Simulation summary

With HSE06, we obtain for BeAsP in Pna21 a formation energy of -0.31 eV atom⁻¹. Calculations on CsK2(CO3)2 in C2/m with r2SCAN yield an orbital-resolved DOS at E_F for C 2p (eV⁻¹ per C atom) of 0.001 and an orbital-resolved DOS at E_F for O 2p (eV⁻¹ per O atom) of 1.15. With PBEsol+SOC, we obtain for ScPt2Ag in P4/mmm a formation energy of -0.69 eV atom⁻¹. With r²SCAN with HSE06 band edges, we obtain for N on O's site in ZnSc2O4 in Fd-3m a PL FWHM (300 K, electron capture, initial charge 0) of 0.68 eV. With HSE06, we obtain for HfSnO4 in C2/m a calculated energy gap of 4.56 eV. Calculations on Sr2WMoO6 in P21/c with r²SCAN+U shifted to the HSE06 gap yield a refractive index n (λ → ∞) of 2.38, an ε_inf of 5.66, a n at 589 nm of 2.74, an optical anisotropy Δn in the long-wavelength limit of 0.169, an optical birefringence at 589 nm of 0.634 and an absorption threshold for vertical transitions at α = 1 μm⁻¹ of 1.99 eV. Calculations on Mn2FeMoO6 in P1 with r²SCAN+U yield an O 2p electron count per atom (filled states) of 5.1 and a band center ε_2p − E_VBM of occupied O states of -4.21 eV. Calculations on MgCo2V2O8 in Pm with r²SCAN+U yield a Curie point temperature of 4.7 K, a magnetic transition temperature (MFA) of 11 K, a Weiss constant θ of 11 K, a width of the magnon spectrum of 4.3 meV, a spin-wave stiffness of 3.5 meV Å² and an exchange stiffness constant A_ex of 0.06 pJ/m.